Computed values

[DFT (r2SCAN)] S2I2 (space group No. 5): density = 3.16 g/cc, cohesive energy = 2.02 eV per atom
[DFT (r2SCAN)] potassium trichloride (space group No. 123): density = 1.88 g/cc, cohesive energy = 2.33 eV per atom
[r2SCAN+rVV10] Na2LiRhSn4 (space group P4/mmm): density = 6.17 g/cc, energy above the convex hull of competing phases = 44 meV atom⁻¹, cohesive energy = 3.27 eV per atom, electronic DOS g(EF) = 0.35 per eV per atom
[r2SCAN+rVV10] RbNbCl6 (space group No. 216): density = 2.70 g/cc, energy above the convex hull of competing phases = 26 meV atom⁻¹, cohesive energy = 3.73 eV per atom
[DFT (r2SCAN)] NbRuAs (space group No. 189): density = 9.69 g/cc, energy above the convex hull of competing phases = 112 meV atom⁻¹, cohesive energy = 5.68 eV per atom, electronic DOS g(EF) = 0.72 per eV per atom
[r2SCAN+rVV10] rhombohedral RbGeI3 (space group R3m): density = 4.34 g/cc, energy above the convex hull of competing phases = 33 meV atom⁻¹, cohesive energy = 2.71 eV per atom
[r2SCAN+U+rVV10] Fe3(H2PO4)(PO4)(OH)5·H2O (space group No. 8): density = 2.99 g/cc
[DFT-PBEsol] LaYPd2 (space group No. 38): density = 7.94 g/cc, electronic DOS g(EF) = 0.64 per eV per atom
[DFT (r2SCAN)] alpha-tungstia (space group No. 130): density = 7.11 g/cc, energy above the convex hull of competing phases = 5 meV atom⁻¹, cohesive energy = 6.43 eV per atom [experimental value: WO3 (P21/c): density = 7.16 g/cm³ (specific gravity), cohesive energy = 2439.8 kJ/mol (enthalpy of atomisation at 298.15 K)]
[DFT (r2SCAN)] HfWNi2Ir4 (space group No. 38): density = 18.40 g/cc, cohesive energy = 6.98 eV per atom, electronic DOS g(EF) = 0.59 per eV per atom
[DFT-PBE] Cr3VO6 (space group R3): density = 5.15 g/cc, energy above the convex hull of competing phases = 19 meV atom⁻¹, cohesive energy = 5.68 eV per atom, electronic DOS g(EF) = 0.54 per eV per atom
[r2SCAN+rVV10] potassium dioxodithiomolybdate (space group No. 15): density = 2.86 g/cc, energy above the convex hull of competing phases = -5 meV atom⁻¹, cohesive energy = 4.53 eV per atom
[r2SCAN+U] CsBaMoF6 (space group No. 216): density = 4.02 g/cc
[DFT (r2SCAN)] KB3Cl3 (space group No. 148): density = 1.76 g/cc, energy above the convex hull of competing phases = 204 meV atom⁻¹, cohesive energy = 4.30 eV per atom
[r2SCAN+U] CoFeF6 (space group P21): density = 3.97 g/cc
[DFT (r2SCAN)] Heusler Pd2TiAl: density = 7.98 g/cc, energy above the convex hull of competing phases = -28 meV atom⁻¹, electronic DOS g(EF) = 0.83 per eV per atom
[DFT-PBE] Fe2NiPd (space group No. 123): density = 9.11 g/cc, energy above the convex hull of competing phases = 29 meV atom⁻¹, cohesive energy = 4.61 eV per atom, electronic DOS g(EF) = 0.63 per eV per atom
[DFT (r2SCAN)] O3-sodium titanium disulfide (space group No. 166): density = 3.05 g/cc, energy above the convex hull of competing phases = -57 meV atom⁻¹, cohesive energy = 4.52 eV per atom, electronic DOS g(EF) = 0.26 per eV per atom
[DFT (r2SCAN)] Ti2Mn2BeSi (space group No. 12): density = 5.14 g/cc, cohesive energy = 4.44 eV per atom, electronic DOS g(EF) = 0.70 per eV per atom
[DFT (r2SCAN)] wurtzite cadmium(II) selenide: density = 5.50 g/cc, energy above the convex hull of competing phases = -416 meV atom⁻¹, cohesive energy = 2.56 eV per atom [experimental value: density = 5.74 g/cm³ (300 K), cohesive energy = 484 kJ/mol (heats of formation)]
[DFT (r2SCAN)] In3PO4 (space group No. 1): density = 5.24 g/cc, energy above the convex hull of competing phases = 108 meV atom⁻¹, cohesive energy = 4.33 eV per atom
[DFT (r2SCAN)] Li2ZnGe3 (space group No. 156): density = 4.84 g/cc, energy above the convex hull of competing phases = 38 meV atom⁻¹, cohesive energy = 2.93 eV per atom, electronic DOS g(EF) = 0.16 per eV per atom
[r2SCAN+U] AlMoO3 (space group No. 155): density = 5.49 g/cc
[DFT (r2SCAN)] Ca2ThSiN4 (space group I-42d): density = 6.08 g/cc, cohesive energy = 5.64 eV per atom